{"formula": "PtSe2", "sg": "R-3m", "xc": "HSE06+D3, of the electrons alone, at long wavelengths", "n_max − n_min": 1.006, "refractive index": 3.789}
{"formula": "GeSiB2As4O13", "sg": "P1", "xc": "HSE06, of the electrons alone, at long wavelengths", "n_max − n_min": 0.142, "refractive index": 1.519}